Simulation summary

crystal & space group & theory & result \\
\hline
Mn$_2$FeB$_2$ & #59 & r2SCAN & volume of the conventional unit cell (Z = 2) 90.20 Å³ \\
BiSbNi$_2$O$_6$ & #146 & PBE+U & volume of the conventional unit cell (hexagonal axes, Z = 3) 368.7 Å³; volume per atom 12.29 Å³ \\
Pd$_2$SiGe$_2$ & #8 & PBEsol & volume of the conventional unit cell 347.0 Å³; number of formula units Z 4 \\
NbPt$_5$Zn$_2$ & #139 & PBEsol & volume of the conventional unit cell (Z = 2) 235.7 Å³; volume per atom 14.73 Å³ \\
Zn$_3$InAlS$_6$ & #160 & rVV10 & volume of the conventional unit cell (hexagonal axes) 694.9 Å³; number of formula units Z 3 \\
germanium & - & PBEsol & volume of the conventional unit cell (8 atoms) 183.9 Å³ \\
La$_2$P & #58 & PET-OMat-S (machine-learned potential) & volume of the conventional unit cell (6 atoms) 199.8 Å³ \\
HfTaTiRuO8 & P-1 & PBEsol & volume of the conventional unit cell 135.3 Å³; number of atoms in the cell 12 \\
hexagonal Mn$_3$Ge & #194 & LDA & volume of the conventional unit cell 88.88 Å³; number of atoms in the cell 8; volume per atom 11.11 Å³ \\
Mo$_2$WAl & #123 & SCAN & volume of the conventional unit cell 61.04 Å³; number of formula units Z 1; volume per atom 15.26 Å³ \\
Ni$_4$AgPdSn$_8$ & #12 & HSE06 & volume of the conventional unit cell (Z = 2) 540.9 Å³; volume per atom 19.32 Å³ \\
Sc$_3$GaAlN$_5$ & #44 & r²SCAN+D3(BJ)-ATM & volume of the conventional unit cell 207.9 Å³; number of atoms in the cell 20; volume per atom 10.39 Å³ \\